Simulation summary

Compound	Space group	System	Theory	Result
norsethite barium magnesium carbonate	R-3m	(10-14) surface, O termination above 2 O	r2SCAN	surface energy γ 0.4 J m⁻²
r-boron nitride	-	uniaxial strain ∥ [11-20]: -1%	r2SCAN+rVV10	E_strain 2.574 meV per atom; σ_uniaxial (tensile > 0) -9.112 GPa